R32 Ni3Se2(10-11) on Pnma Sb2S3(100) / r2SCAN+rVV10 with HSE06 band edges (remark: this method failed a lab check: a barrier's change between two metals on one substrate) / n-SBH 0.53 eV / p-SBH 1.26 eV
molybdenum diselenide monolayer/vanadium ditelluride interface / r2SCAN+rVV10 with HSE06 band edges (remark: this method failed a lab check: a barrier's change between two contacts, against spectra) / n-SBH 1.037 eV / p-SBH 0.768 eV